When tetragonal BaGaSbF in P4/nmm is calculated with PET-MAD-S 1.6 (machine-learned potential), the cell volume V is 198.7 Å³ and the number of formula units Z is 2.

When cubic Fe₃AuN in Pm3̄m is calculated with DFT-r2SCAN, the cell volume V is 58.45 Å³ and the number of formula units Z is 1.